When HoMo3B7 (Pnma) is calculated with DFT (r2SCAN), the interband ε2 (0.5 eV) is 64, the interband ε2 (0.75 eV) is 39, the interband ε2 (1 eV) is 34, the interband ε2 (1.25 eV) is 28, the interband ε2 (1.5 eV) is 31 and the interband ε2 (2 eV) is 22.
We ran DFT (r2SCAN) on orthorhombic Al$_{2}$Au$_{5}$Y (Immm, orthorhombic) and found that its interband ε2 (0.5 eV) is 78, its interband ε2 (0.75 eV) is 72, its interband ε2 (1 eV) is 44, its interband ε2 (1.25 eV) is 33, its interband ε2 (1.5 eV) is 28 and its interband ε2 (2 eV) is 14.
When orthorhombic CeGeIr (Pnma, orthorhombic) is calculated with DFT (r2SCAN), the interband ε2 (3 eV) is 14 and the interband ε2 (5 eV) is 9.7.
We ran DFT (r2SCAN) on δ′-NTi$_{2}$ and found that its interband ε2 (0.5 eV) is 38, its interband ε2 (0.75 eV) is 41, its interband ε2 (1 eV) is 38, its interband ε2 (1.25 eV) is 31, its interband ε2 (1.5 eV) is 28 and its interband ε2 (2 eV) is 20.
When tetragonal Cu$_{5}$InSi (P4/mmm, tetragonal) is calculated with DFT (r2SCAN), the interband ε2 (3 eV) is 10 and the interband ε2 (5 eV) is 6.1.
When hexagonal In$_{4}$La$_{3}$Rh$_{2}$ (P$\bar{6}$, hexagonal) is calculated with DFT (r2SCAN), the interband ε2 (3 eV) is 14 and the interband ε2 (5 eV) is 6.5.
We ran DFT (r2SCAN) on tetragonal Mn$_{2}$SiW (P4/mmm, tetragonal) and found that its interband ε2 (0.5 eV) is 1.8, its interband ε2 (0.75 eV) is 10, its interband ε2 (1 eV) is 25, its interband ε2 (1.25 eV) is 37, its interband ε2 (1.5 eV) is 32 and its interband ε2 (2 eV) is 35.
When orthorhombic CSiV$_{3}$ (Cmcm, orthorhombic) is calculated with DFT (r2SCAN), the interband ε2 (0.5 eV) is 66, the interband ε2 (0.75 eV) is 56, the interband ε2 (1 eV) is 41, the interband ε2 (1.25 eV) is 38, the interband ε2 (1.5 eV) is 30 and the interband ε2 (2 eV) is 21.
We ran DFT (r2SCAN) on tetragonal Al$_{4}$Au$_{2}$CaSi (P4/nmm, tetragonal) and found that its interband ε2 (0.5 eV) is 69, its interband ε2 (0.75 eV) is 47, its interband ε2 (1 eV) is 25, its interband ε2 (1.25 eV) is 18, its interband ε2 (1.5 eV) is 13 and its interband ε2 (2 eV) is 14.
We ran DFT (r2SCAN) on orthorhombic Ir$_{2}$RuV (Ama2, orthorhombic) and found that its interband ε2 (0.5 eV) is 102, its interband ε2 (0.75 eV) is 55, its interband ε2 (1 eV) is 35, its interband ε2 (1.25 eV) is 43, its interband ε2 (1.5 eV) is 46 and its interband ε2 (2 eV) is 47.
We ran DFT (r2SCAN) on Y2NiAl3 (P63/mmc) and found that its interband ε2 (3 eV) is 14 and its interband ε2 (5 eV) is 8.7.
When tetragonal Au$_{3}$La$_{4}$Sb$_{8}$ (P$\bar{4}$m2, tetragonal) is calculated with r²SCAN+rVV10, the interband ε2 (3 eV) is 14 and the interband ε2 (5 eV) is 7.4.